Computed values

crystal & symmetry & system & functional & remark & result \\
\hline
tantalum vanadium iron antimonide TaVFe$_{2}$Sb$_{2}$ & No. 6 & - & r2SCAN shifted to the HSE06 gap & - & theoretical excess of the optical onset over the energy gap 0.35 eV; photon energy hν at the 10 per micron onset of direct absorption 0.96 eV; direct absorption coefficient at 589 nm 38 per μm; ideal PCE at 0.5 μm absorber thickness (direct transitions only) 5.3 % \\
C$_{22}$H$_{20}$N$_{2}$O$_{18}$U$_{2}$ & No. 2 & - & r2SCAN+rVV10 & - & conduction-band effective mass 21.00 m_0 \\
AgCu intermetallic & No. 166 & at the lattice parameters of PtCu & PBEsol & - & electron-phonon resistivity at 300 K 2.0 uOhm cm \\
amorphous Si$_{37.3}$Zr$_{2}$O$_{24.9}$N$_{35.8}$ & - & - & r2SCAN+rVV10 & a learned potential made the glass & mean Born charge of N -2.30 e; mean Born charge of O -1.93 e; mean Born charge of Si 3.25 e; mean Born charge of Zr 4.53 e \\
yttrium lutetium copper carbide YLu$_{3}$Cu$_{4}$C$_{4}$ & No. 25 & - & HISS & doubtful: it includes the strain energy of another functional's geometry & ΔE relative to the I$\bar{4}$2m configuration -0.168 meV atom⁻¹ \\
Cu2 S3 Se1 Si1 Zn1 & No. 8 & - & r²SCAN & - & rate of change of the band gap with pressure 58.5 meV/GPa; theoretical derivative of the band gap with respect to ln V -4.90 eV; theoretical derivative of the smallest direct gap with respect to ln V -4.90 eV; inverse volume compressibility 83.7 GPa \\
strontium palladium platinum antimonide Sr$_{2}$PdPt$_{4}$Sb$_{3}$ & No. 115 & - & r²SCAN & - & density of states at the Fermi level with spin-orbit coupling 0.50 per eV per atom \\
Cl1 Mo1 O4 Sm1 & No. 12 & - & r²SCAN & - & Cl NQCC (absolute value) 6.88 MHz; highest Cl NQR frequency 3.55 MHz \\
amorphous Si$_{39.9}$Sr$_{3}$O$_{5.7}$N$_{51.4}$ & - & - & r2SCAN+rVV10 & a learned potential made the glass & material density 3.169 g/cm^3; Young modulus 221.105 GPa; average cation coordination number 4.283; average bond length d$_{avg}$ 1.864 angstrom; formation energy E$_{f}$ -1.284 eV/atom \\
Pd$_{12}$PtCu$_{3}$ intermetallic & No. 123 & - & r²SCAN & - & 4d-projected local density of states at the Fermi level per eV per palladium atom 1.24; 5d-projected local density of states at the Fermi level per eV per platinum atom 1.69; 3d-projected local density of states at the Fermi level per eV per copper atom 0.20 \\
TiCuSi & P-62m & - & r²SCAN & - & 11 component of the elastic stiffness tensor in Voigt notation 278 GPa; 12 component of the elastic stiffness tensor in Voigt notation 80.0 GPa; 13 component of the elastic stiffness tensor in Voigt notation 105 GPa; 33 component of the elastic stiffness tensor in Voigt notation 228 GPa; 44 component of the elastic stiffness tensor in Voigt notation 124 GPa \\
chalcopyrite cadmium germanium arsenide & - & hole carriers & r2SCAN + SOC & The undoped crystal's own electrons and holes change the coefficient by 10 μV/K or more up to 10¹⁹ per cm³ at 600 K and up to 10¹⁹ at 900 K, and the second set's often at heavier doping and lower temperature too. Those values, of which some even have their sign reversed, hang on the gap, and on giving electrons and holes the same relaxation time. r2SCAN usually makes a gap too narrow. HSE06 gives these bands a gap of 0.52 eV & S (300 K, doping 1e+18 cm⁻³) 300 uV/K; S (300 K, doping 1e+19 cm⁻³) 163 uV/K; S (300 K, doping 1e+20 cm⁻³) 89 uV/K; S (300 K, doping 1e+21 cm⁻³) 39 uV/K \\
YScO3 & Ibca & - & r²SCAN & - & frequency ω of the strongest infrared-active mode 405 cm^-1; highest infrared intensity among the vibrational modes 676 km/mol; total IR intensity 4806 km/mol; highest polar longitudinal optical phonon frequency 679 cm^-1 \\
Ag1 Au1 Sb1 Te3 & No. 11 & - & r2SCAN+rVV10 & - & plasma frequency ω$_{p}$ 3.47 eV; square root of the mean-square Fermi velocity 5.70 ×10⁵ m/s; ρλ 25.5 ×10⁻¹⁶ Ω m²; minimum unscreened plasma frequency 2.91 eV; largest principal plasma frequency 3.89 eV; resistivity × MFP along the best axis 20.7 ×10⁻¹⁶ Ω m² \\
Hf6Mo3Tl2In & Cmmm & - & LDA (VWN) & doubtful: it includes the strain energy of another functional's geometry & enthalpy of mixing ΔH$_{mix}$ from the P4/mmm end members Hf$_{2}$MoIn and Hf$_{2}$MoTl 0.963 meV atom⁻¹ \\
Sr$_{x}$Pb$_{1-x}$SnO$_{3}$ (x = 0.5)/LaScO$_{3}$ heterojunction, strained to Sr$_{0.5}$Pb$_{0.5}$SnO$_{3}$ (001) & - & - & a dielectric-dependent hybrid + SOC & - & valence band offset E$_{v}$(Sr$_{0.5}$Pb$_{0.5}$SnO$_{3}$) − E$_{v}$(LaScO$_{3}$) 0.432 eV; theoretical energy gap of Sr$_{0.5}$Pb$_{0.5}$SnO$_{3}$ 3.290 eV; theoretical energy gap of LaScO$_{3}$ 6.162 eV \\
cadmium mercury zinc selenide Cd$_{2}$HgZn$_{2}$Se$_{5}$ & No. 160 & at the lattice parameters of Cd$_{2}$HgZn$_{2}$S$_{5}$ & r²SCAN & - & theoretical direct band gap 0.842 eV \\
CaIrIn2 & Pnma & - & r²SCAN & - & DOS(E$_{F}$) 0.28 per eV per atom \\
europium tin fluoride EuSnF$_{7}$ & No. 14 & - & HSE06 & - & theoretical band-gap energy 5.10 eV \\
nickel gallium phosphide Ni$_{14}$GaP & No. 123 & - & r²SCAN & - & net magnetic moment μ 0.50 μB/atom \\
scandium nickel silicide Sc$_{2}$Ni$_{2}$Si & No. 71 & (001) plane strained biaxially by -2.25% & vdW-DF2 & - & cell volume per atom 16.0 A^3/atom \\
Ru$_{2}$Ni intermetallic & No. 15 & - & PET-OMat-S (machine-learned potential) & - & lowest zone-centre optic mode frequency (negative when imaginary) 134.2 cm^-1 \\
strontium gallium oxide Sr$_{5}$Ga$_{6}$O$_{14}$ & No. 14 & - & DD-r2SCANH with spin-orbit coupling & - & theoretical band-gap energy 6.35 eV \\
B1 C1 Cl2 N1 Sr3 & No. 62 & - & r²SCAN & - & shear modulus 13.7 GPa; Young modulus 37.6 GPa; Poisson's ratio ν 0.37; D$_{calc}$ 3.54 g/cm^3; inverse volume compressibility 48.5 GPa; universal anisotropy index A^U 13 \\